Simulation summary

r²SCAN with HSE06 band edges run on CdAl₄As₄Se (R3m, No. 160), vacant As site (Va(As)), Wyckoff position 3a at (0, 0, 0.05), chemical potentials most favourable to the defect (remark: further charges may be stable) finished: ΔEf(q = -3) with the Fermi energy at the VBM = 9.23 eV
r²SCAN with HSE06 band edges run on YBiO₃ (Pnma, No. 62), vacant Y site (Va(Y)), defect formation energy minimized over growth conditions finished: ΔEf(q = -3) with the Fermi energy at the VBM = 5.87 eV
r²SCAN+rVV10 with HSE06 band edges run on Mg₂TeSe (Cm, No. 8), interstitial Te (Teᵢ), defect formation energy minimized over growth conditions finished: ΔEf(q = +3) with the Fermi energy at the VBM = 1.26 eV, ΔEf(q = +2) with the Fermi energy at the VBM = 0.49 eV, ΔEf(q = +1) with the Fermi energy at the VBM = 1.40 eV, ΔEf(q = 0) with the Fermi energy at the VBM = 2.07 eV
r²SCAN with HSE06 band edges run on 8H-zinc sulfide, S-site Cl (Cl(S)), Wyckoff position 2b at (1/3, 2/3, 0.84), growth conditions that minimize the defect formation energy finished: ΔEf(q = +1) with the Fermi energy at the VBM = -1.43 eV, ΔEf(q = 0) with the Fermi energy at the VBM = 1.91 eV, ΔEf(q = -1) with the Fermi energy at the VBM = 5.27 eV
r²SCAN+rVV10 with HSE06 band edges run on Zn₃BeTe₄ (I-42m, No. 121), H at an interstitial site (Hᵢ), defect formation energy minimized over growth conditions finished: ΔEf(q = +1) with the Fermi energy at the VBM = 1.35 eV, ΔEf(q = 0) with the Fermi energy at the VBM = 2.83 eV, ΔEf(q = -1) with the Fermi energy at the VBM = 3.04 eV
r²SCAN with HSE06 band edges run on potassium calcium fluoride (Pnma, No. 62), Ca-site La (La(Ca)), defect formation energy minimized over growth conditions finished: ΔEf(q = +1) with the Fermi energy at the VBM = -6.42 eV, ΔEf(q = 0) with the Fermi energy at the VBM = 1.68 eV, ΔEf(q = -1) with the Fermi energy at the VBM = 10.48 eV
r²SCAN+rVV10 with HSE06 band edges run on MgHgZn₂Se₄ (I-42m, No. 121), Zn-site Al (Al(Zn)), defect formation energy minimized over growth conditions finished: ΔEf(q = +1) with the Fermi energy at the VBM = -1.04 eV, ΔEf(q = 0) with the Fermi energy at the VBM = 0.92 eV, ΔEf(q = -1) with the Fermi energy at the VBM = 3.62 eV
r²SCAN with HSE06 band edges run on strontium stannate (Cmcm, No. 63), Sn-site Al (Al(Sn)), defect formation energy minimized over growth conditions (remark: further charges may be stable) finished: ΔEf(q = +2) with the Fermi energy at the VBM = 0.61 eV, ΔEf(q = 0) with the Fermi energy at the VBM = 2.08 eV, ΔEf(q = -1) with the Fermi energy at the VBM = 3.78 eV